crystal; symmetry; case; functional; result
Ca₂NiIr₃Ga₄; P-4m2, tetragonal; -; r2SCAN meta-GGA; "interband ε2 (3 eV) 11; interband ε2 (5 eV) 4.7"
ordered NiGe₀.₅Si₀.₅; Pmn2₁, orthorhombic; -; r2SCAN meta-GGA; highest phonon energy 49 meV
Ba₄SrPd₂; Ima2, orthorhombic; -; r2SCAN meta-GGA; "plasma frequency 1.44 eV; rms Fermi velocity 2.34 ×10⁵ m/s; resistivity times mean free path 60.3 ×10⁻¹⁶ Ω m²; lowest plasma frequency 0.97 eV; highest plasma frequency 1.88 eV; resistivity times mean free path along best axis 35.6 ×10⁻¹⁶ Ω m²"
RhTa₃S₆; P6₃22, hexagonal; -; HSE06 hybrid DFT; theoretical band gap with spin-orbit coupling 0.00 eV
Cu₂AuGe; Pmmn, orthorhombic; -; r2SCAN meta-GGA; "density 11.59 g/cm³; cohesive energy 3.72 eV/atom; states at Fermi level 0.26 per eV per atom"
ScSe₂; P-1, triclinic; 2D sheet, 3L; HSE06+D3; cleavage energy 0.30 J/m2
TlSrGaF₆; P312, trigonal; -; r2SCAN meta-GGA; "energy above hull 78 meV/atom; cohesive energy 4.43 eV/atom; density 4.71 g/cm³; formation energy with spin-orbit coupling -3.070 eV/atom"
BaMgCrF₇; P2₁/c, monoclinic; -; r2SCAN+U shifted to the HSE06 gap; "refractive index at 589 nm (at 32° from a) 1.52; refractive index at 589 nm (along b) 1.53; refractive index at 589 nm (at 35° from c) 1.53"